{"formula": "Mg2Fe2Se5", "sg": "P-3m1", "xc": "r2SCAN+rVV10", "formation energy [eV per atom]": -0.79}
{"formula": "Cu2FeO4", "sg": "Imma", "xc": "r2SCAN+U+rVV10", "largest atomic moment [μB]": 3.98, "magnetisation [T]": 0.00, "lead of parallel spins over the best other order [meV per magnetic atom]": -36}
{"formula": "RbAuS", "sg": "Cmcm", "case": "at 300 K", "xc": "r2SCAN+rVV10", "median free path (heat carriers) [nm]": 9.0, "median speed (heat carriers) [km/s]": 1.4, "median lifetime (heat carriers) [ps]": 6.3}
{"formula": "Ba8In8O19", "sg": "Cm", "xc": "r2SCAN, without spin-orbit coupling, over all directions", "mean electron effective mass [electron masses]": 0.55}
{"formula": "SrTeO3", "sg": "R-3", "xc": "r2SCAN+rVV10", "formation energy [eV per atom]": -2.05}
{"formula": "Sc3BSe6", "sg": "Pnma", "xc": "r2SCAN+rVV10", "calculated least direct gap [eV]": 1.63}
{"formula": "KNb3O8", "sg": "Cmcm", "xc": "LDA", "formation energy [eV per atom]": -2.91}
{"formula": "Ba2GeBi2", "sg": "P21/c", "xc": "r2SCAN shifted to the HSE06 gap + spin-orbit coupling", "calculated onset above band gap [eV]": 0.39, "onset of direct absorption at 10 per μm [eV]": 1.14, "direct absorption at 589 nm [per μm]": 38, "efficiency of an ideal solar cell 0.5 μm thick by direct absorption [%]": 5.1}
{"formula": "ScVO4", "sg": "Cmcm", "xc": "r2SCAN", "mean electron effective mass [electron masses]": 1.15}
{"formula": "ZnTi0.125Ge0.875O3", "sg": "R-3", "case": "random mixed crystal", "xc": "r2SCAN", "mean nearest neighbour distances (Ti–O) [Å]": 1.96, "mean nearest neighbour distances (Ge–O) [Å]": 1.90}
{"formula": "KMn2AsTe", "sg": "I4mm", "xc": "r2SCAN+rVV10", "density [g/cm³]": 4.51, "energy above competing phases [meV/atom]": -7, "cohesive energy [eV/atom]": 3.43}
{"formula": "RbCdAuS2", "sg": "Pcca", "xc": "r2SCAN+rVV10", "electron mass (along a) [m_e]": 0.37, "electron mass (along b) [m_e]": 0.40, "electron mass (along c) [m_e]": 0.51}
{"formula": "SrCu2Sb2", "sg": "I4/mmm", "case": "121Sb Mössbauer spectrum", "xc": "r2SCAN", "isomer shift against InSb (Sb) [mm/s]": 0.60, "quadrupole coupling (Sb) [mm/s]": -11.17, "field gradient Vzz (Sb) [×10²¹ V/m²]": 25.5, "field gradient's asymmetry (Sb)": 0.00}
{"formula": "Ag3In", "sg": "I4/mmm", "xc": "r2SCAN", "plasma frequency [eV]": 8.72, "rms Fermi velocity [×10⁵ m/s]": 13.9, "resistivity times mean free path [×10⁻¹⁶ Ω m²]": 9.22, "lowest plasma frequency [eV]": 8.65, "highest plasma frequency [eV]": 8.85, "resistivity times mean free path along best axis [×10⁻¹⁶ Ω m²]": 8.89}
{"formula": "YSnF7", "sg": "P21/c", "case": "interstitial Sn", "xc": "r2SCAN with HSE06 band edges", "remark": "further charges may be stable", "emission width at 300 K (hole capture at charge 0) [eV]": 0.77}
{"formula": "ZrRu3C", "sg": "Pm-3m", "case": "electron transport", "xc": "HSE06 + spin-orbit coupling", "Seebeck coefficient at 300 K (doping 1e+18 per cm³) [μV/K]": 0, "Seebeck coefficient at 300 K (doping 1e+19 per cm³) [μV/K]": 0, "Seebeck coefficient at 300 K (doping 1e+20 per cm³) [μV/K]": 0, "Seebeck coefficient at 300 K (doping 1e+21 per cm³) [μV/K]": -1}